1. Pt3Pd2La (#191): LDA mean energy of a set of vacancies 1.83 eV